{"compound": "CuZn2AlTe4", "space_group": "I-42m", "method": "r2SCAN", "bulk modulus B [GPa]": 53}
{"compound": "intermetallic SrPt3Ga2", "space_group": "P6/mmm, No. 191", "method": "PET-MAD-S 1.6 (machine-learned potential)", "lowest zone-centre optic mode frequency (negative when imaginary) [1/cm]": 69.33}
{"compound": "magnesium mercury aluminum telluride Mg4HgAl2Te8", "space_group": "I-4m2, No. 119", "method": "HSEsol", "calculated VBM–CBM gap [eV]": 1.75}
{"compound": "lithium manganese chloride Li3MnCl6", "space_group": "P21/c, No. 14", "method": "HSE06", "calculated VBM–CBM gap [eV]": 2.19}
{"compound": "Bi2GeS4", "space_group": "Pnma, No. 62", "method": "r2SCAN+rVV10", "effective mass of electrons [m0]": 0.35}
{"compound": "intermetallic CaAu8Zn2", "space_group": "C2/m, No. 12", "method": "r2SCAN", "ratio of absorption cross-section to particle volume for a small sphere suspended in water at wavelengths of 400 to 700 nm [μm²/μm³]": 19, "ratio of absorption cross-section to particle volume for a small sphere suspended in water at wavelengths of 700 to 1350 nm [μm²/μm³]": 3.4}
{"compound": "intermetallic Pd3InSn2", "space_group": "Cmcm, No. 63", "method": "r2SCAN", "EFG V_zz (In) [×10²¹ V/m²]": 7.07, "EFG asymmetry parameter η at the In site": 0.52, "magnitude of the In quadrupole coupling constant [MHz]": 132, "highest-frequency In NQR line [MHz]": 21.5, "EFG V_zz (Sn) [×10²¹ V/m²]": 7.38, "EFG asymmetry parameter η at the Sn site": 0.43}
{"compound": "strontium manganese zirconium oxide Sr3Mn2ZrO9", "space_group": "P-3m1, No. 164", "method": "HSE06", "largest absolute integrated magnetization in any Mn atomic sphere [Bohr magnetons]": 2.56}
{"compound": "intermetallic Mg2Co", "space_group": "I4/mcm, No. 140", "method": "r2SCAN", "reflectance trough wavelength [nm]": 690, "reflectivity at the bottom of the spectral dip [%]": 47}
{"compound": "intermetallic PdCuZnAl", "space_group": "F-43m, No. 216", "system": "(110) face, 8.4 Å film", "method": "r2SCAN+SOC", "γ_surf [J m-2]": 1.35}
{"compound": "yttrium bismuth sulfide Y3BiS6", "space_group": "P21/m, No. 11", "method": "r2SCAN", "energy separation ΔE to the next valence band [eV]": 0.05}
{"compound": "marcasite-type iron diselenide", "system": "(101) face, Se-terminated, with Fe beneath", "method": "r2SCAN", "average surface stress (f_xx + f_yy)/2 (positive in tension) [N/m]": 0.3}
{"compound": "lanthanum chromium nitride LaCr4N4", "space_group": "I4/m, No. 87", "method": "r2SCAN", "average La Bader charge [e]": 1.74, "average Cr Bader charge [e]": 1.16, "average N Bader charge [e]": -1.59}
{"compound": "intermetallic Ta6Nb3Mo", "space_group": "P21/m, No. 11", "method": "r2SCAN", "G [GPa]": 57.3, "E [GPa]": 157, "Poisson ratio": 0.37, "crystallographic density D_x [g/cm^3]": 13.6, "inverse volume compressibility [GPa]": 199, "universal anisotropy index A^U": 0.07}
{"compound": "ScNiSi deposited on β-Ga2O3(100)", "method": "r2SCAN with HSE06 band edges", "remark": "this method failed its lab check", "electron barrier height [eV]": -0.08, "hole barrier height [eV]": 4.27}
{"compound": "tantalum molybdenum sulfide Ta2MoS8", "space_group": "Pban, No. 50", "method": "rev-vdW-DF2", "magnetization M [μB per atom]": 0.00}
{"compound": "Rb3TaTe2S2", "space_group": "Fmm2, No. 42", "method": "r2SCAN+rVV10", "distance to the convex hull [meV/atom]": 26, "cohesive energy E_c [eV per atom]": 3.96, "crystallographic density D_x [g/cm^3]": 4.18, "spin-orbit-corrected formation energy per atom [eV per atom]": -1.210}
{"compound": "platinum telluride PtTe", "space_group": "P42/mmc, No. 131", "method": "r2SCAN+rVV10", "ε_1 at 633 nm": 22, "imaginary permittivity ε″ at 633 nm": 12}
{"compound": "4H-silicon carbide", "system": "diffusion of interstitial molybdenum, q=+1, unpaired electrons: 1", "method": "RPA+ on HSE06's orbitals", "remark": "In earlier runs, with structures that HSE06 relaxed itself, its barrier was 3.55 eV, so r2SCAN's may not suit this or the later methods; this method missed its lab check", "energy barrier for diffusion within the (0 0 1) plane [eV]": 3.85}
{"compound": "CsLiNpSe3", "space_group": "Cmcm", "method": "r2SCAN+rVV10", "spin splitting between the valence band edges [eV]": 0.43, "CBM offset between the two spin channels [eV]": 0.95}
{"compound": "YHBrI", "space_group": "P63mc, No. 186", "system": "+1% uniaxial strain along [0001]", "method": "HSE06+D3", "lowest zone-centre optic mode frequency (negative when imaginary) [1/cm]": 10.42}
{"compound": "Er3AmS6", "space_group": "P21/m", "method": "r2SCAN", "net magnetic moment excluding 4f moments [μB per formula unit]": 6, "magnetic polarization J with 4f moments omitted [T]": 0.30}
{"compound": "cesium titanium selenide Cs2TiSe3", "space_group": "Cmcm, No. 63", "system": "on the lattice of Cs2ZrSe3", "method": "PBEsol", "lowest zone-centre optic mode frequency (negative when imaginary) [1/cm]": 22.78}
{"compound": "SbP4O12", "space_group": "C2/c, No. 15", "method": "r2SCAN", "average Sb Bader charge [e]": 2.67, "average P Bader charge [e]": 3.85, "average O Bader charge [e]": -1.51}
{"compound": "FePt4ZnGa2", "space_group": "P4/mmm", "method": "r2SCAN", "maximum spin moment within an atomic sphere [Bohr magnetons]": 3.30}
{"compound": "Rb3Li3As2", "space_group": "R-3m", "method": "r2SCAN+rVV10", "shortest Li–As distance [Å]": 2.47, "shortest Rb–As distance [Å]": 3.45, "shortest Rb–Rb distance [Å]": 3.84}
{"compound": "strontium cadmium oxide SrCd2O3", "space_group": "Cmcm, No. 63", "method": "r2SCAN", "E_f [eV per atom]": -1.78}
{"compound": "magnesium mercury tin arsenide MgHgSn2As4", "space_group": "I-4, No. 82", "method": "GW (G₀W₀@HSE06)", "calculated smallest valence-to-conduction band separation at the same k-point [eV]": 0.56, "quasiparticle residue at the top of the valence band": 0.74, "quasiparticle renormalization factor Z at the CBM": 0.76, "calculated SOC-corrected band gap [eV]": 0.47, "calculated minimum direct band gap with spin-orbit coupling [eV]": 0.47}
{"compound": "intermetallic AgRu7", "space_group": "Fm-3m, No. 225", "method": "vdW-DF", "calculated VBM–CBM gap [eV]": 0.00}
{"compound": "intermetallic FeAl4", "space_group": "I4/m, No. 87", "method": "PBEsol", "remark": "without LO-TO splitting", "highest Γ-point phonon frequency [1/cm]": 407}
{"compound": "schafarzikite-type CoSb2O4", "method": "HSE06", "calculated smallest valence-to-conduction band separation at the same k-point [eV]": 2.93, "crystallographic density D_x [g/cm^3]": 5.56}
{"compound": "magnesium molybdenum fluoride MgMo3F20", "space_group": "P21/c, No. 14", "system": "(010) face", "method": "r2SCAN+U+rVV10", "surface ionization potential (semilocal DFT) [eV]": 9.22, "surface electron affinity (semilocal DFT) [eV]": 6.69}